First-principles data

compound, symmetry, theory, remark, ΔH_mix from the Fm-3m end members Ca and Pb [meV atom⁻¹]
Ca3Pb, "Pm-3m, cubic", r²SCAN, doubtful: it includes the strain energy of another functional's geometry, -491.3